compound; space group; system; theory; remark; result
LiSmO2; P4/mmm, tetragonal; -; the learned potential PET-OMat; -; energy above the crystal of the most stable alternative structure found, with both relaxed and evaluated by a machine-learned potential -150 meV atom⁻¹
VWCN; P3m1; -; MACE-MPA-0 (machine-learned potential); without LO-TO splitting; highest phonon wavenumber at q = 0 (without LO–TO splitting) 473 cm-1
LiLaAl3; I4mm; -; r²SCAN; -; B0 60 GPa
CsK3Br4; Pm-3m, cubic; -; PBE+D3; -; computed VBM–CBM gap 4.22 eV
CaNiAl2; Cmcm, orthorhombic; wavelength: 633, thickness: 10; PBEsol; -; "minimum plasma frequency over polarization directions 3.83 eV; middle principal plasma frequency normalised by the highest 0.94; reflectivity at 633 nm 49 %; quasi-static Q_LSPR (−ε1/ε2) at 633 nm 0.04; CIELAB lightness 76; CIELAB a* 0.00"
AlBN2(11-20); P3m1, trigonal; 10.0 Å thick; PBE; -; conduction band minimum below the vacuum level 2.46 eV
Zr5RuSb3; P-62m, hexagonal; spin-restricted; r²SCAN; -; formation energy from the elements -0.73 eV/atom
D022 VPt3; -; -; r²SCAN; -; "crystallographic density Dx 17.93 g/cm³; energy relative to competing phases -17 meV atom⁻¹; crystal binding energy relative to isolated atoms 5.95 eV/atom; total DOS at the Fermi energy 0.72 per eV per atom"